DFT results

Calculations on NaKGeO3 (space group Pna21) with r²SCAN+SOC yield a r2SCAN gap with the coupling of 3.93 eV.